With r2SCAN, we obtain for AlInSc2N4 [R3m, #160] a softest optical mode frequency at q = 0 (negative if unstable) of 115.2 1/cm.